* LiNaPb2Cl6 (space group R3): DFT (LDA) volume of the conventional unit cell (hexagonal axes, 30 atoms) 731.7 Å³, volume per atom 24.39 Å³
* AgInSTe (space group R3m, no. 160): DFT-PBEsol conventional cell volume (hexagonal axes) 343.8 Å³, number of formula units Z 3, volume per atom 28.65 Å³
* BaS (space group R3m, no. 160): DFT-r2SCAN volume of the unit cell (hexagonal axes, 12 atoms) 395.4 Å³
* tetragonal LiYO₂ (space group I4₁/amd, no. 141): DFT-r2SCAN cell volume V 204.2 Å³, number of atoms in the cell 16
* Fe₃Ni₂ (space group I4/mmm, no. 139): PET-OMat-S (machine-learned potential) unit cell volume (Z = 2) 115.5 Å³, volume per atom 11.55 Å³
* LuNbO₃ (space group Ima2, no. 46): r2SCAN+rVV10 volume of the conventional unit cell (Z = 8) 486.0 Å³
* Ta₆Cr₅Mn (space group Immm, no. 71): DFT-PBEsol cell volume V 342.4 Å³, number of formula units Z 2, volume per atom 14.27 Å³
* Ge₂Si₃ (space group C2/m, no. 12): DFT-PBE cell volume 432.8 Å³, number of formula units Z 4
* PdZrAs₂ (space group P4/nmm, no. 129): DFT-r2SCAN unit cell volume (8 atoms) 141.1 Å³
* Cs2NaIrO6 (space group Fm-3m): DFT-HSE06 conventional cell volume (Z = 4) 664.4 Å³, volume per atom 16.61 Å³
* TiSiO₄ (space group Cmmm, no. 65): PBEsol+U unit cell volume 110.8 Å³, number of formula units Z 2
* KSnCl₃ (space group R3c, no. 161): r2SCAN+rVV10 unit cell volume (hexagonal axes, Z = 6) 917.4 Å³
* AcSnO (space group P4/nmm, no. 129): rev-vdW-DF2 unit cell volume 151.6 Å³, number of formula units Z 2
* Cs2Pu2Cl7 (space group Cmmm): r2SCAN+rVV10 volume of the conventional unit cell (22 atoms) 724.9 Å³
* Sn2SSe (space group I41/amd): DFT-PBEsol unit cell volume (16 atoms) 400.5 Å³
* FePTe (space group P2₁/c, no. 14): DFT-PBEsol conventional cell volume (12 atoms) 193.4 Å³
* AgCuBi (space group F-43m): HISS cell volume V (Z = 4) 253.5 Å³
* TaMo₃S₈ (space group P6̄m2, no. 187): PBE+D3(BJ) volume of the conventional unit cell 211.5 Å³, number of atoms in the cell 12
* tetragonal PtO: DFT-r2SCAN (remark: doubtful: two programs disagree under PBEsol) conventional cell volume 51.86 Å³, number of formula units Z 2, volume per atom 12.97 Å³
* CuIn₂AsSe₂ (space group I4̄m2, no. 119): SOGGA volume of the conventional unit cell (12 atoms) 302.2 Å³, volume per atom 25.18 Å³
* Ca₄NiO₅ (space group P2₁/m, no. 11): r2SCAN+U cell volume V (Z = 2) 254.6 Å³
* IrPd₅ (space group C2/m, no. 12): DFT-r2SCAN unit cell volume 177.6 Å³, number of formula units Z 2
* Hf₂NbSnS₈ (space group P2/m, no. 10): rVV10 unit cell volume 268.5 Å³, number of formula units Z 1
* Nb₂VN₃ (space group Immm, no. 71): BLYP conventional cell volume 128.9 Å³, number of formula units Z 2, volume per atom 10.74 Å³